Simulation summary

According to r2SCAN+rVV10, Hg4OF2 (Fdd2) has a total magnetic moment per formula unit of 0.00 Bohr magnetons.